[r²SCAN] Ce2NBr (P6_3/mmc): magnetic moment = 0.00 μB/formula unit
[r²SCAN] Cu2CeRbP2 (P-3m1): total spin moment per formula unit = 0.00 μB
[r²SCAN] Ga3PtY (I4mm): net magnetisation = 0.00 μB per formula unit
[MS2] Mn3Se4 (Fd-3m): magnetic moment per formula unit = 3.02 μB
[PBEsol] Pd12Mn3Sc (P4/mmm) (remark: another spin order may be lower): net magnetisation = 13.27 μB per formula unit
[r²SCAN] Zn3RuSc2 (P6_3/mmc): total spin moment = 0.00 μB per formula unit
[r2SCAN+U] Cr2CaBa2O6 (I4/mmm): net moment per formula unit = 0.00 μB
[r²SCAN] Ru4Ti8Cu9La2O36 (Immm) (remark: the magnetic order is undecided): net moment per formula unit = 7.00 μB
[r²SCAN] Sn2Mg2Na (P-3m1): net magnetic moment = 0.00 μB per formula unit
[r²SCAN] Sn2MoHfSe8 (C2/m) (remark: not the ground state): magnetic moment = 1.90 μB/formula unit
[PBE+D3(BJ)] ReWS3Se (P3m1) (remark: another spin order may be lower): total magnetic moment = 0.57 μB per formula unit
[r²SCAN] Cd3NiSc4 (P4/mmm): net magnetisation = 0.00 μB per formula unit